DFT results

YPd2Al in P63/mmc by r²SCAN => plasma energy ħω_p along a 5.6 eV, ħω_p,c 4.3 eV
tetragonal barium scandium oxide Ba2ScO4 in I4/mmm, no. 139 by PBEsol => Drude plasma energy ħω_p in the minority-spin channel 1.6 eV, minority-spin density of states at the Fermi level 0.86 per eV per atom, EPC constant λ for minority-spin electrons 0.85, minority-spin transport electron-phonon coupling constant 0.83
orthorhombic erbium cobalt silicide ErCoSi2 in Cmcm, no. 63 by r²SCAN => free-carrier plasma frequency 4.8 eV, vF,rms 0.58 ×10⁶ m/s, density of states at the Fermi level for both spins 0.42 per eV per atom, total e–ph coupling constant 0.47, transport EPC parameter 0.47, phonon energy ħω where cumulative λtr(ω) reaches λtr/2 17 meV
orthorhombic PrNiGa2 intermetallic in Cmmm, no. 65 by r²SCAN => plasma energy ħω_p along a 5.0 eV, plasma frequency along the b axis 2.3 eV, ħω_p,c 5.4 eV
Heusler InAu2Y in Fm-3m, no. 225 by PBEsol + spin-orbit coupling => free-carrier plasma frequency 6.1 eV, vF,rms 0.83 ×10⁶ m/s, density of states at the Fermi level for both spins 0.42 per eV per atom, total e–ph coupling constant 0.81, transport EPC parameter 0.86, phonon energy ħω where cumulative λtr(ω) reaches λtr/2 4.5 meV
rhombohedral HoAu3Al7 intermetallic in R-3c, no. 167 by r²SCAN => free-carrier plasma frequency 3.6 eV, vF,rms 0.70 ×10⁶ m/s, density of states at the Fermi level for both spins 0.18 per eV per atom, total e–ph coupling constant 0.21, transport EPC parameter 0.21, phonon energy ħω where cumulative λtr(ω) reaches λtr/2 18 meV
hexagonal LaPt5 intermetallic in P6/mmm, no. 191 by r²SCAN => free-carrier plasma frequency 5.0 eV, vF,rms 0.53 ×10⁶ m/s, density of states at the Fermi level for both spins 0.64 per eV per atom, total e–ph coupling constant 0.45, transport EPC parameter 0.48, phonon energy ħω where cumulative λtr(ω) reaches λtr/2 9.3 meV
NiPtCuGa in Pmmm by r²SCAN => plasma energy ħω_p along a 4.9 eV, plasma frequency along the b axis 3.4 eV, ħω_p,c 3.9 eV
tetragonal ZrNi2Al5 intermetallic in I4/mmm, no. 139 by r²SCAN => plasma energy ħω_p along a 4.7 eV, ħω_p,c 2.9 eV
tetragonal europium rhodium silicide EuRhSi3 in I4mm, no. 107 by PBEsol => spin-resolved plasma frequency ωp (each spin) 2.1 eV, single-spin density of states at the Fermi energy 0.25 per eV per atom, EPC constant λ (each spin) 0.19, transport EPC parameter in each spin channel 0.21
TaPt3 in Pmmn by r²SCAN => free-carrier plasma frequency 3.8 eV, vF,rms 0.42 ×10⁶ m/s, density of states at the Fermi level for both spins 0.49 per eV per atom, total e–ph coupling constant 0.44, transport EPC parameter 0.42, phonon energy ħω where cumulative λtr(ω) reaches λtr/2 13 meV
tetragonal manganese palladium germanide MnPd7Ge2 in I4/mmm, no. 139 by PBEsol => spin-resolved plasma frequency ωp (each spin) 2.6 eV, single-spin density of states at the Fermi energy 0.15 per eV per atom, EPC constant λ (each spin) 0.16, transport EPC parameter in each spin channel 0.16
rhombohedral Hf2V3Ni intermetallic in R-3m, no. 166 by PBEsol + spin-orbit coupling => free-carrier plasma frequency 3.1 eV, vF,rms 0.24 ×10⁶ m/s, density of states at the Fermi level for both spins 0.94 per eV per atom, total e–ph coupling constant 0.54, transport EPC parameter 0.55, phonon energy ħω where cumulative λtr(ω) reaches λtr/2 22 meV
CaC2-type yttrium dicarbide by r²SCAN => free-carrier plasma frequency 7.0 eV, vF,rms 1.02 ×10⁶ m/s, logarithmic moment ωln of the Eliashberg function 25 meV, λ-weighted rms phonon frequency √⟨ω²⟩ 46 meV, λ⟨ω²⟩ 1200 meV², phonon energy at 50% of the integrated e-ph coupling strength λ 18 meV
orthorhombic tungsten semicarbide in Pbcn, no. 60 by r²SCAN => plasma energy ħω_p along a 5.5 eV, plasma frequency along the b axis 4.3 eV, ħω_p,c 5.2 eV
Hf2TlC in P63/mmc by PBEsol + spin-orbit coupling => free-carrier plasma frequency 3.9 eV, vF,rms 0.66 ×10⁶ m/s, logarithmic moment ωln of the Eliashberg function 18 meV, λ-weighted rms phonon frequency √⟨ω²⟩ 32 meV, λ⟨ω²⟩ 150 meV², phonon energy at 50% of the integrated e-ph coupling strength λ 16 meV